1. La2Ta2(TeO4)(PO4)4(SO4) [P1]: HSEsol magnetic moment 0.00 μB per formula unit
2. tetragonal Hf3Os2Au2 [#139]: DFT-r2SCAN net magnetisation per formula unit 0.00 μ_B
3. trigonal LiBa2CoH6 [#164]: DFT-r2SCAN magnetic moment 0.00 μB per formula unit
4. hexagonal Mo3PN4 [#187]: r2SCAN+rVV10 (remark: the magnetic order is undecided) magnetic moment 0.20 μB/formula unit
5. NaCl-type YbP: DFT-PBE total magnetic moment per formula unit 0.00 μB
6. tetragonal BaCeMn2O6 [#123]: DFT-r2SCAN (remark: another spin order may be lower) net moment 8.0 μB/formula unit
7. cubic Ga3Ge [#225]: DFT-r2SCAN total magnetic moment 0.00 μB/formula unit
8. BaPbSi2O6 [Cmcm]: DFT-r2SCAN total spin moment 0.00 μB per formula unit